Computed values

With PET-MAD-S 1.6 (machine-learned potential), we obtain for ordered Cs0.5Rb0.5BrCl2 in R-3m, #166 a volume of the conventional unit cell (hexagonal axes) of 774.9 Å³, a number of atoms in the cell of 24 and a volume per atom of 32.29 Å³.
With r2SCAN+rVV10, we obtain for Co23Zr6 in Fm-3m, #225 a volume of the conventional unit cell of 1499 Å³ and a number of atoms in the cell of 116.
Calculations on GeS in P4/m, #83 with r2SCAN+rVV10 yield a volume of the conventional unit cell (Z = 8) of 401.1 Å³.
Calculations on La2PtGe in P4/mmm with r2SCAN meta-GGA yield a volume of the conventional unit cell (Z = 1) of 101.8 Å³ and a volume per atom of 25.44 Å³.
With optB86b-vdW, we obtain for NiSe in R-3m, #166 a volume of the conventional unit cell (hexagonal axes) of 212.2 Å³, a number of formula units Z of 6 and a volume per atom of 17.68 Å³.
With r2SCAN meta-GGA, we obtain for Sr3Nb6F20 in P-3m1 a volume of the conventional unit cell (29 atoms) of 467.2 Å³.
Calculations on ordered ZnSiAs0.5P1.5 in C2, #5 with DFT (PBEsol) yield a volume of the conventional unit cell (16 atoms) of 309.6 Å³.
Calculations on RuTi2 in P-3m1, #164 with DFT (PBEsol) yield a volume of the conventional unit cell of 88.42 Å³, a number of atoms in the cell of 6 and a volume per atom of 14.74 Å³.